[r2SCAN+rVV10] Al4Co2CuNi (space group Amm2): cell volume (Z = 2) = 187.2 Å³
[r2SCAN+rVV10] BeAu2O3(OH)F (space group P21/m): cell volume (Z = 4) = 436.7 Å³